Computed values

## La2Pd4GaAl (P-3m1)
r2SCAN meta-GGA results
La 5d partial density of states at the Fermi level per eV per La atom: 0.60
La 4f partial density of states at the Fermi level per eV per La atom: 0.087
Pd 4d partial density of states at the Fermi level per eV per Pd atom: 0.16
Ga 4s partial density of states at the Fermi level per eV per Ga atom: 0.045
Ga 4p partial density of states at the Fermi level per eV per Ga atom: 0.62
Al 3p partial density of states at the Fermi level per eV per Al atom: 0.65

## tetragonal La4 Mg1 Zn1 (P4/mmm, no. 123)
r2SCAN meta-GGA results
La 5d partial density of states at the Fermi level per eV per La atom: 0.71
La 4f partial density of states at the Fermi level per eV per La atom: 0.085
Zn 3d partial density of states at the Fermi level per eV per Zn atom: 0.009

## tetragonal La2 O1 Y2 (P4/mmm, no. 123)
r2SCAN+rVV10 results
La 5d partial density of states at the Fermi level per eV per La atom: 0.75
La 4f partial density of states at the Fermi level per eV per La atom: 0.097
Y 4d partial density of states at the Fermi level per eV per Y atom: 0.77
O 2p partial density of states at the Fermi level per eV per O atom: 0.026

## cubic K2 O6 Pa1 Pt1 (Fm3̄m, no. 225)
r2SCAN meta-GGA results
Pt 5d partial density of states at the Fermi level per eV per Pt atom: 1.52
Pa 6d partial density of states at the Fermi level per eV per Pa atom: 0.014
Pa 5f partial density of states at the Fermi level per eV per Pa atom: 0.12
O 2p partial density of states at the Fermi level per eV per O atom: 0.46

## orthorhombic Ba4 Cu7 O15 Y2 (Cmmm, no. 65)
r2SCAN meta-GGA results
Ba 5d partial density of states at the Fermi level per eV per Ba atom: 0.013
Y 4d partial density of states at the Fermi level per eV per Y atom: 0.008
Cu 3d partial density of states at the Fermi level per eV per Cu atom: 0.29
O 2p partial density of states at the Fermi level per eV per O atom: 0.17

## monoclinic Ru2 Si4 Zr3 (C2/m, no. 12)
r2SCAN meta-GGA results
Zr 4d partial density of states at the Fermi level per eV per Zr atom: 0.62
Ru 4d partial density of states at the Fermi level per eV per Ru atom: 0.57
Si 3p partial density of states at the Fermi level per eV per Si atom: 0.15

## monoclinic Pt4 Zn2 Zr3 (C2/m, no. 12)
r2SCAN meta-GGA results
Zr 4d partial density of states at the Fermi level per eV per Zr atom: 0.97
Pt 5d partial density of states at the Fermi level per eV per Pt atom: 0.22
Zn 3d partial density of states at the Fermi level per eV per Zn atom: 0.009

## AlTa4S8 (P63/mmc)
r2SCAN meta-GGA results
Al 3p partial density of states at the Fermi level per eV per Al atom: 0.023
Ta 5d partial density of states at the Fermi level per eV per Ta atom: 0.60
S 3p partial density of states at the Fermi level per eV per S atom: 0.072

## tetragonal Pd1 Ta1 Ti1 (P4/nmm, no. 129)
r2SCAN meta-GGA results
Ti 3d partial density of states at the Fermi level per eV per Ti atom: 0.70
Ta 5d partial density of states at the Fermi level per eV per Ta atom: 0.95
Pd 4d partial density of states at the Fermi level per eV per Pd atom: 0.16

## Sc4PdCuGa2 (R-3m)
r2SCAN meta-GGA results
Sc 3d partial density of states at the Fermi level per eV per Sc atom: 0.59
Pd 4d partial density of states at the Fermi level per eV per Pd atom: 0.28
Cu 3d partial density of states at the Fermi level per eV per Cu atom: 0.13
Ga 4s partial density of states at the Fermi level per eV per Ga atom: 0.017
Ga 4p partial density of states at the Fermi level per eV per Ga atom: 0.38

## orthorhombic Cu5 In7 La1 (Imm2, no. 44)
r2SCAN meta-GGA results
La 5d partial density of states at the Fermi level per eV per La atom: 0.58
La 4f partial density of states at the Fermi level per eV per La atom: 0.13
Cu 3d partial density of states at the Fermi level per eV per Cu atom: 0.075
In 5s partial density of states at the Fermi level per eV per In atom: 0.081
In 5p partial density of states at the Fermi level per eV per In atom: 0.24

## Y7SiS5 (Cmcm)
r2SCAN meta-GGA results
Y 4d partial density of states at the Fermi level per eV per Y atom: 0.76
Si 3p partial density of states at the Fermi level per eV per Si atom: 0.094
S 3p partial density of states at the Fermi level per eV per S atom: 0.061

## SrAuScS3 (P21/m)
r2SCAN meta-GGA results
Sr 4d partial density of states at the Fermi level per eV per Sr atom: 0.007
Au 5d partial density of states at the Fermi level per eV per Au atom: 0.032
Sc 3d partial density of states at the Fermi level per eV per Sc atom: 0.009
S 3p partial density of states at the Fermi level per eV per S atom: 0.019

## Ag4Au3Ge (Immm)
r2SCAN meta-GGA results
Ag 4d partial density of states at the Fermi level per eV per Ag atom: 0.052
Au 5d partial density of states at the Fermi level per eV per Au atom: 0.087
Ge 4s partial density of states at the Fermi level per eV per Ge atom: 0.088
Ge 4p partial density of states at the Fermi level per eV per Ge atom: 0.64

## tetragonal Cu1 La1 N1 Si1 (P4/nmm, no. 129)
r2SCAN meta-GGA results
La 5d partial density of states at the Fermi level per eV per La atom: 0.27
La 4f partial density of states at the Fermi level per eV per La atom: 0.072
Cu 3d partial density of states at the Fermi level per eV per Cu atom: 0.098
Si 3p partial density of states at the Fermi level per eV per Si atom: 0.25
N 2p partial density of states at the Fermi level per eV per N atom: 0.091

## cubic Al3 Fe1 Sr1 (Pm3̄m, no. 221)
r2SCAN meta-GGA results
Sr 4d partial density of states at the Fermi level per eV per Sr atom: 0.26
Fe 3d partial density of states at the Fermi level per eV per Fe atom: 0.37
Al 3p partial density of states at the Fermi level per eV per Al atom: 0.10

## orthorhombic Mo1 Pt5 (Cmmm, no. 65)
r2SCAN meta-GGA results
Mo 4d partial density of states at the Fermi level per eV per Mo atom: 1.49
Pt 5d partial density of states at the Fermi level per eV per Pt atom: 0.77

## orthorhombic Ge3 In3 La2 (Pmmm, no. 47)
r2SCAN meta-GGA results
La 5d partial density of states at the Fermi level per eV per La atom: 0.45
La 4f partial density of states at the Fermi level per eV per La atom: 0.16
In 5s partial density of states at the Fermi level per eV per In atom: 0.087
In 5p partial density of states at the Fermi level per eV per In atom: 0.32
Ge 4s partial density of states at the Fermi level per eV per Ge atom: 0.060
Ge 4p partial density of states at the Fermi level per eV per Ge atom: 0.43

## tetragonal Ag4 F5 Pd1 (I4/m, no. 87)
r2SCAN meta-GGA results
Ag 4d partial density of states at the Fermi level per eV per Ag atom: 0.038
Pd 4d partial density of states at the Fermi level per eV per Pd atom: 0.25
F 2p partial density of states at the Fermi level per eV per F atom: 0.063

## rhombohedral Ir1 Pd2 Sc4 Sn1 (R3̄m, no. 166)
r2SCAN meta-GGA results
Sc 3d partial density of states at the Fermi level per eV per Sc atom: 0.60
Ir 5d partial density of states at the Fermi level per eV per Ir atom: 0.20
Pd 4d partial density of states at the Fermi level per eV per Pd atom: 0.21
Sn 5s partial density of states at the Fermi level per eV per Sn atom: 0.029
Sn 5p partial density of states at the Fermi level per eV per Sn atom: 0.18

## ThCu5Sn (Pnma)
r2SCAN meta-GGA results
Th 6d partial density of states at the Fermi level per eV per Th atom: 0.63
Th 5f partial density of states at the Fermi level per eV per Th atom: 0.15
Cu 3d partial density of states at the Fermi level per eV per Cu atom: 0.072
Sn 5s partial density of states at the Fermi level per eV per Sn atom: 0.027
Sn 5p partial density of states at the Fermi level per eV per Sn atom: 0.26

## hexagonal B2 Cr1 (P6₃/mmc, no. 194)
r2SCAN meta-GGA results
Cr 3d partial density of states at the Fermi level per eV per Cr atom: 0.79
B 2p partial density of states at the Fermi level per eV per B atom: 0.039

## Ba2Pd3AuSn4 (P-4m2)
r2SCAN meta-GGA results
Ba 5d partial density of states at the Fermi level per eV per Ba atom: 0.55
Pd 4d partial density of states at the Fermi level per eV per Pd atom: 0.25
Au 5d partial density of states at the Fermi level per eV per Au atom: 0.12
Sn 5s partial density of states at the Fermi level per eV per Sn atom: 0.047
Sn 5p partial density of states at the Fermi level per eV per Sn atom: 0.61

## monoclinic Hg1 O8 Pu1 S2 (C2/m, no. 12)
r2SCAN+rVV10 results
Hg 5d partial density of states at the Fermi level per eV per Hg atom: 0.002
Pu 6d partial density of states at the Fermi level per eV per Pu atom: 0.040
Pu 5f partial density of states at the Fermi level per eV per Pu atom: 1.06
S 3p partial density of states at the Fermi level per eV per S atom: 0.002
O 2p partial density of states at the Fermi level per eV per O atom: 0.017